We ran r2SCAN on trigonal Y3PaC2H4 (P-3m1) and found that its unit cell volume (10 atoms) is 136.7 Å³.
We ran optB88-vdW on SrO2 (Cmcm) (remark: doubtful: it relaxed to a cell whose proportions differ from the given one's by over 8%) and found that its cell volume is 205.7 Å³ and its number of formula units Z is 4.
When monoclinic AgAsO3 (C2/m) is calculated with PBEsol, the volume of the conventional unit cell is 243.8 Å³ and the number of atoms in the cell is 20.
We ran PET-OMat-S (machine-learned potential) on cubic Na3Hg (Fm-3m) and found that its cell volume (Z = 4) is 472.8 Å³.